1. Ni2RhPd [Pmmm]: r²SCAN CIELAB lightness L* 88, CIE 1976 a* coordinate 1, b* (CIELAB color) 3, C*ab 3
2. Ag₆AuSb [No. 2]: r²SCAN CIELAB lightness L* 85, CIE 1976 a* coordinate 2, b* (CIELAB color) 2, C*ab 3
3. Hg2Tl6Sb [P-62m]: r²SCAN CIELAB lightness L* 86, CIE 1976 a* coordinate -2, b* (CIELAB color) 1, C*ab 3
4. YMg₃Rh₄ [No. 123]: r²SCAN CIELAB lightness L* 79, CIE 1976 a* coordinate -2, b* (CIELAB color) 3, C*ab 4